DFT results

We ran DFT-r2SCAN on ordered Ta0.5Nb0.5Ir3 in No. 187 and found that its V/N is 14.9 Å³/atom.
When BaCa3Zn3 in No. 166 is calculated with DFT-r2SCAN, the net magnetic moment μ is 0.04 μB/atom.